Simulation summary

Crystal & Space group & Functional & Result \\
\hline
PdNiAuIn2 & P3m1 & DFT-PBEsol & unit cell volume 178.5 Å³; number of formula units Z 2 \\
Si$_5$C & P3m1 & GFN1-xTB (tight binding) & unit cell volume (Z = 1) 109.8 Å³ \\
KCaWReO8 & P2/c & DFT (r2SCAN) & unit cell volume (Z = 2) 347.5 Å³ \\
ZrAl2 & Cmmm & DFT (r2SCAN) & unit cell volume (12 atoms) 215.5 Å³ \\